Computed values

KTaMoO6 [Cmm2, No. 35] by r2SCAN -> mass density 5.65 g/cm³, decomposition energy ΔEd (compound minus competing phases) 60 meV atom⁻¹, cohesive energy Ec 6.02 eV per atom
In2WO4 [C2/c, No. 15] by PBE -> mass density 4.04 g/cm³, cohesive energy Ec 5.25 eV per atom